Calculated properties

| crystal | symmetry | functional | result |
|---|---|---|---|
| sodium metaborate (NaBO₂) | I-42d | r²SCAN+U ΔSCF | Eu(II) luminescence Stokes shift 0.14 eV |
| NaBaH₃ | Pm-3m | r²SCAN+U ΔSCF | Eu(II) luminescence Stokes shift 0.97 eV; E_CBM − E(Eu²⁺ 5d) 0.26 eV |